At the r²SCAN-D4 level, SiO2 of TON topology incorporating 3 CH2 bridging units shows an Eb(H2O) of 47.1 kJ mol⁻¹ and a D_calc of 1.94 g/cm3.